First-principles data

crystal, space group, case, method, result
cubic Ir1 Pd1 W6, "Pm-3, no. 200", -, optB88-vdW, mean density of states in a window of roughly ±0.4 eV centred on EF 0.997 states/eV per atom
AgMnPO4, P-1, "(010) surface, ending in Ag over O (out of AgO), Ag (out of AgO) and PO, from the bulk band edges", DFT-HSE06, VBM depth below vacuum 6.22 eV